DFT-r2SCAN gives MnFe2Al3 (P4/mmm) a volume per atom of 12.2 Å³/atom.

SevenNet-0 (machine-learned potential) gives CrAl4 (Im-3m) a volume per atom of 17.9 Å³/atom.